We ran r2SCAN meta-GGA on HfFe$_2$Co$_2$Al$_8$ (C2/m) and found that its theoretical density is 5.77 g cm⁻³, its energy relative to competing phases is 15 meV atom⁻¹, its cohesive energy of the solid is 4.55 eV per atom and its D(E$_F$) is 0.42 per eV per atom. We ran rev-vdW-DF2 on Sc$_2$N (R$\bar{3}$m) and found that its theoretical density is 3.66 g cm⁻³, its energy relative to competing phases is 33 meV atom⁻¹ and its D(E$_F$) is 0.73 per eV per atom. We ran r2SCAN meta-GGA on MgZrIrCo (P4$_2$/mmc) and found that its theoretical density is 9.853 g cm⁻³ and its mean nearest-neighbour (NN) spacing is 2.720 Å. When Mg$_4$IrAgSn$_2$ (P$\bar{6}$m2) is calculated with r2SCAN meta-GGA, the theoretical density is 6.537 g cm⁻³, the mean nearest-neighbour (NN) spacing is 2.719 Å, the unit-cell edge length a is 4.623 Å, the c lattice constant is 8.710 Å and the average of the 11 shortest interatomic distances from the Ag site is 2.969 Å. We ran r2SCAN meta-GGA on LiBa$_2$Sn$_6$ (P$\bar{3}$m1) and found that its theoretical density is 6.10 g cm⁻³, its energy relative to competing phases is 35 meV atom⁻¹, its cohesive energy of the solid is 3.30 eV per atom and its D(E$_F$) is 0.40 per eV per atom. When Ti3B2O (Cmmm) is calculated with r2SCAN meta-GGA, the theoretical density is 4.89 g cm⁻³, the cohesive energy of the solid is 6.41 eV per atom and the D(E$_F$) is 0.364 per eV per atom. When Mg$_5$CBi$_2$ (P4/mmm) is calculated with r2SCAN+rVV10, the theoretical density is 4.97 g cm⁻³, the energy relative to competing phases is 146 meV atom⁻¹, the cohesive energy of the solid is 2.78 eV per atom and the D(E$_F$) is 0.33 per eV per atom. We ran r2SCAN meta-GGA on Sr2CuTiS5 (Cmc21) and found that its theoretical density is 3.84 g cm⁻³. When YMgScZrO$_6$ (R3) is calculated with r2SCAN meta-GGA, the theoretical density is 4.66 g cm⁻³ and the cohesive energy of the solid is 6.85 eV per atom. We ran r2SCAN meta-GGA on Ag$_2$AlF$_6$ (P2$_1$/c) and found that its theoretical density is 4.69 g cm⁻³. We ran r2SCAN meta-GGA on Ni$_{57}$Fe$_{33}$B$_{10}$ amorphous alloy (remark: a learned potential made the glass) and found that its density (d) is 8.244 g cm⁻³, its mean coordination number is 12.267, its mean bond length ⟨d⟩ is 2.469 Å and its energy of formation is 0.010 eV per atom. We ran r2SCAN+rVV10 on CuAgGe$_4$N$_6$ (Amm2) and found that its theoretical density is 6.106 g cm⁻³, its mean nearest-neighbour (NN) spacing is 1.899 Å, its unit-cell edge length a is 36.14 Å, its b is 3.125 Å, its c lattice constant is 5.257 Å and its average of the 2 shortest interatomic distances from the Ge site is 2.032 Å. We ran r2SCAN meta-GGA on Lu$_2$Ta$_3$N$_4$ (P6$_3$/mmc) and found that its theoretical density is 13.92 g cm⁻³, its energy relative to competing phases is 205 meV atom⁻¹, its cohesive energy of the solid is 7.11 eV per atom and its D(E$_F$) is 0.20 per eV per atom. When Hf$_3$SiO (Cmcm) is calculated with r2SCAN meta-GGA, the theoretical density is 12.17 g cm⁻³, the energy relative to competing phases is 100 meV atom⁻¹, the cohesive energy of the solid is 6.84 eV per atom and the D(E$_F$) is 0.25 per eV per atom. When InAlO (P1) is calculated with r2SCAN meta-GGA, the theoretical density is 5.43 g cm⁻³, the cohesive energy of the solid is 4.72 eV per atom and the D(E$_F$) is 0.20 per eV per atom. We ran DFT (PBEsol) on AgCu2SbTe4 (I-42m) and found that its theoretical density is 6.280 g cm⁻³, its mean nearest-neighbour (NN) spacing is 2.596 Å, its unit-cell edge length a is 6.142 Å, its c lattice constant is 12.15 Å and its average of the 4 shortest interatomic distances from the Te site is 2.657 Å. When TaW2Os (P4/nmm) is calculated with revTPSS, the theoretical density is 19.45 g cm⁻³ and the D(E$_F$) is 0.49 per eV per atom. We ran optB86b-vdW on Th2P3S (Pmma) and found that its theoretical density is 7.56 g cm⁻³, its energy relative to competing phases is -31 meV atom⁻¹ and its D(E$_F$) is 0.17 per eV per atom. When Nb$_5$Fe$_2$Al$_{13}$ (I4/m) is calculated with DFT (PBEsol), the theoretical density is 5.02 g cm⁻³ and the D(E$_F$) is 0.30 per eV per atom. When CoTeBr (P3m1) is calculated with r2SCAN+rVV10, the theoretical density is 6.276 g cm⁻³, the mean nearest-neighbour (NN) spacing is 2.506 Å, the unit-cell edge length a is 3.598 Å, the c lattice constant is 6.289 Å and the average of the 6 shortest interatomic distances from the Co site is 2.508 Å. We ran r2SCAN meta-GGA on Cu$_6$InGe (Pmm2) and found that its theoretical density is 9.01 g cm⁻³, its energy relative to competing phases is 30 meV atom⁻¹, its cohesive energy of the solid is 3.69 eV per atom and its D(E$_F$) is 0.29 per eV per atom. When amorphous 36.6Al$_2$O$_3$–47.3ZrO$_2$–16La$_2$O$_3$ (mol%) is calculated with r2SCAN+rVV10 (remark: a learned potential made the glass), the mass per unit volume is 4.73 g cm⁻³. When K$_2$MgV$_2$O$_7$ (P$\bar{4}$2$_1$m) is calculated with r2SCAN+U, the theoretical density is 2.63 g cm⁻³ and the energy relative to competing phases is -3 meV atom⁻¹. We ran r2SCAN meta-GGA on Fe$_{61}$Nb$_{15}$Si$_{14}$B$_{10}$ amorphous alloy (remark: a learned potential made the glass) and found that its density (d) is 7.233 g cm⁻³, its mean coordination number is 12.165, its mean bond length ⟨d⟩ is 2.591 Å and its energy of formation is -0.057 eV per atom.